Computed values

Compound  Symmetry  Case  Method  Remark  Result
TiIr  Amm2  -  DFT (r2SCAN)  -  wavelength of the reflectance dip 500 nm; reflectance at the dip minimum 52 %
scandium sesquiselenide  C2/m  scandium interstitial  r2SCAN with HSE06 band edges  further charges may be stable  trap level Et − Ev (3+/2+) 1.29 eV; trap depth Ec − Et (3+/2+) 0.11 eV; trap level Et − Ev (2+/+) 1.35 eV; trap depth Ec − Et (2+/+) 0.05 eV; trap level Et − Ev (+/0) 1.39 eV; trap depth Ec − Et (+/0) 0.01 eV